Simulation summary

Within HISS, Sc₁₀TaGe₅ [Amm2, no. 38] (middle pair) (remark: doubtful: it includes the strain energy of another functional's geometry) is found to have a binding energy E_b of the defect pair (negative for attraction) of -0.009 eV. Within TPSS, Be₈PO₇ [Cm, no. 8] (far pair) (remark: doubtful: it includes the strain energy of another functional's geometry) is found to have a binding energy E_b of the defect pair (negative for attraction) of -1.402 eV. Within DFT-HSE06, Pb₆SbSnS₈ [P1, no. 1] (far pair) (remark: doubtful: it includes the strain energy of another functional's geometry) is found to have a binding energy E_b of the defect pair (negative for attraction) of -0.189 eV.